## orthorhombic zirconium diphosphide (Pnma, no. 62)
DFT (LDA) results
density: 5.31 g/cm³
states at Fermi level: 0.15 per eV per atom
experiment: density 5.098 g/cm³ (X-ray)

## CsCl-type YZn
DFT-r2SCAN results
magnetic moment: 0.00 μB/atom

## orthorhombic BeBrF (Cmc2_1, no. 36)
r2SCAN+rVV10 results
exfoliation energy: 10.8 meV/Å²

## rhombohedral AlLa2O6Y (R-3, no. 148)
DFT-PBEsol results
formation energy: -3.36 eV/atom

## triclinic Al2Se6SiSn (P1, no. 1)
DFT-HSE06 results
calculated least direct gap: 3.20 eV

## L21 AsCo2Mn, double counting: fixed, kelvin: 600
PBEsol+DMFT at 600 K with a fixed double counting, paramagnetic results
paramagnet's gap by DMFT: 0.0 eV
paramagnet's largest lasting local moment along one axis by DMFT: 3.5 μB
largest instantaneous local moment along one axis by DMFT: 3.65 μB

## tetragonal Ag2AuIn6 (I4/mmm, no. 139)
DFT-PBEsol results
formation energy: -0.11 eV/atom

## antifluorite dipotassium selenide
PW91 results
calculated smallest direct gap: 2.442 eV